Calculated properties

RPA@r²SCAN predicts that La2InGaO6 in R-3 (remark: doubtful: the cell and its end members may not have kept one structure) has an energy of mixing from LaGaO3 and LaInO3 in the R-3c structure of 10.02 meV/atom.